CuSY₂ [Cmcm] by r²SCAN => energy above hull 0.0 meV/atom, cohesive energy 5.05 eV/atom, states at Fermi level 0.50 per eV per atom, unenhanced Sommerfeld coefficient 4.72 mJ/(mol K²), density 5.27 g/cm³
HfO₁₀VW₂ [Cm] by PBEsol+DMFT => electronic heat capacity coefficient γ 56.50 mJ/(mol K²)
MoPd₃Pt₁₂ [P4/mmm] by r²SCAN => energy above hull 17 meV/atom, cohesive energy 5.49 eV/atom, states at Fermi level 1.37 per eV per atom, unenhanced Sommerfeld coefficient 51.5 mJ/(mol K²), density 18.86 g/cm³, formation energy with spin-orbit coupling -0.104 eV/atom
HfIrMgRu [F4̄3m] by r²SCAN => energy above hull 28 meV/atom, cohesive energy 6.05 eV/atom, states at Fermi level 0.57 per eV per atom, unenhanced Sommerfeld coefficient 5.40 mJ/(mol K²), density 12.97 g/cm³, formation energy with spin-orbit coupling -0.671 eV/atom
Mg3BN3 [P4/mmm], at 10 GPa by LDA => entropy at 298.15 K 93.10 J/(mol K)
AlO₆SnTa [P321] by PET-MAD, harmonic, on a structure that the potential relaxed and DFT didn't => ratio of the lowest phonon gap's upper edge to its lower (1 if there is no gap) by a learned potential 1.01, zero-point energy by a learned potential 76.8 meV per atom, vibrational entropy at 298 K by a learned potential 141.3 J/(mol K)
BBe₂CuS₄ [I4̄] by r²SCAN, harmonic, at constant volume => harmonic heat capacity at 298 K by r2SCAN 150.4 J/(mol K)
AlCu₂Zn₃ [Fddd] by r²SCAN => energy above hull 73 meV/atom, cohesive energy 2.70 eV/atom, states at Fermi level 0.29 per eV per atom, unenhanced Sommerfeld coefficient 4.08 mJ/(mol K²), density 7.41 g/cm³